Calculated properties

Compound	Space group	System	Functional	Zero-phonon energy for hole capture at a centre of charge 0 [eV]	E_rel (h⁺ capture at q = 0) [eV]	Average phonon energy ⟨ħω⟩ for hole trapping at a defect of charge 0 [meV]	Classical barrier for nonradiative hole capture in charge state 0 [eV]	E_em (radiative h⁺ capture, initial charge 0) [eV]	Emission FWHM at 300 K for hole capture in charge state 0 [eV]
BaAg2O2	I41/amd	F on O's site	r2SCAN with HSE06 band edges	2.08	0.75	24	0.60	1.34	0.48